Calculated properties

Ta4Ni5Si3 (#38) | DFT (PBE) | largest atomic moment 0.09 μB | magnetisation 0.03 T | size of the spin polarisation at Fermi level 2 % | lead of parallel spins over the best other order 1 meV per magnetic atom
GdNi4As2 (#136) | r2SCAN meta-GGA | net moment 0.0 μB per atom